DFT results

With r2SCAN, we obtain for Pd₅Au in Cmmm an energy above the hull (EAH) of 5 meV per atom, a cohesive energy per atom of 4.02 eV per atom, a DOS(EF) of 1.37 per eV per atom, a band-structure Sommerfeld coefficient γ_band of 19.38 mJ/(mol K²), a mass density of 13.13 g/cc and a DFT+SOC formation energy of -0.039 eV per atom.

Calculations on CaZn₅ in Cmcm with r2SCAN yield an energy above the hull (EAH) of 18 meV per atom, a cohesive energy per atom of 1.82 eV per atom, a DOS(EF) of 0.35 per eV per atom, a band-structure Sommerfeld coefficient γ_band of 4.92 mJ/(mol K²) and a mass density of 5.73 g/cc.

With r2SCAN, we obtain for CaPdCuAl in R3m an energy above the hull (EAH) of 53 meV per atom, a cohesive energy per atom of 3.95 eV per atom, a DOS(EF) of 0.48 per eV per atom, a band-structure Sommerfeld coefficient γ_band of 4.56 mJ/(mol K²) and a mass density of 4.93 g/cc.

Calculations on Y₆Fe₂Al in Immm with r2SCAN yield an energy above the hull (EAH) of 43 meV per atom, a cohesive energy per atom of 4.26 eV per atom, a DOS(EF) of 0.72 per eV per atom, a band-structure Sommerfeld coefficient γ_band of 15.30 mJ/(mol K²) and a mass density of 4.80 g/cc.

With r2SCAN, we obtain for TiNi₃Ga₂ in P3̄m1 an energy above the hull (EAH) of 23 meV per atom, a cohesive energy per atom of 4.53 eV per atom, a DOS(EF) of 0.60 per eV per atom, a band-structure Sommerfeld coefficient γ_band of 8.52 mJ/(mol K²) and a mass density of 8.20 g/cc.

With r2SCAN, we obtain for Zr₂TiN₃ in I4/mmm an energy above the hull (EAH) of 64 meV per atom, a cohesive energy per atom of 6.96 eV per atom, a DOS(EF) of 0.38 per eV per atom, a band-structure Sommerfeld coefficient γ_band of 5.28 mJ/(mol K²) and a mass density of 6.65 g/cc.

With r2SCAN, we obtain for ScHf₂CuAu₂Zn₃ in Amm2 an energy above the hull (EAH) of 20 meV per atom, a cohesive energy per atom of 4.00 eV per atom, a DOS(EF) of 0.55 per eV per atom, a band-structure Sommerfeld coefficient γ_band of 11.70 mJ/(mol K²), a mass density of 11.35 g/cc and a DFT+SOC formation energy of -0.480 eV per atom.

Calculations on Yb₂Au₃In₅ in Cmc2₁ with r2SCAN yield an energy above the hull (EAH) of 0.0 meV per atom, a cohesive energy per atom of 3.22 eV per atom, a DOS(EF) of 0.62 per eV per atom, a band-structure Sommerfeld coefficient γ_band of 14.5 mJ/(mol K²), a mass density of 10.97 g/cc and a DFT+SOC formation energy of -0.609 eV per atom.

With r2SCAN, we obtain for Hf2NbSn in P4/mmm an energy above the hull (EAH) of 6 meV per atom, a cohesive energy per atom of 5.89 eV per atom, a DOS(EF) of 0.60 per eV per atom, a band-structure Sommerfeld coefficient γ_band of 5.68 mJ/(mol K²), a mass density of 11.38 g/cc and a DFT+SOC formation energy of -0.286 eV per atom.

With r2SCAN, we obtain for AgCuSnSe₄ in Imma an energy above the hull (EAH) of 90 meV per atom, a cohesive energy per atom of 3.08 eV per atom, a DOS(EF) of 0.46 per eV per atom, a band-structure Sommerfeld coefficient γ_band of 7.56 mJ/(mol K²), a mass density of 6.13 g/cc and a DFT+SOC formation energy of -0.198 eV per atom.

With r2SCAN, we obtain for MgMoRu2 in Fm-3m an energy above the hull (EAH) of 0.0 meV per atom, a cohesive energy per atom of 5.09 eV per atom, a DOS(EF) of 0.16 per eV per atom, a band-structure Sommerfeld coefficient γ_band of 1.48 mJ/(mol K²) and a mass density of 9.24 g/cc.

Calculations on Ca2Pd5Sb2 in P4/mmm with r2SCAN yield an energy above the hull (EAH) of 98 meV per atom, a cohesive energy per atom of 3.98 eV per atom, a DOS(EF) of 0.34 per eV per atom, a band-structure Sommerfeld coefficient γ_band of 7.29 mJ/(mol K²), a mass density of 7.70 g/cc and a DFT+SOC formation energy of -0.670 eV per atom.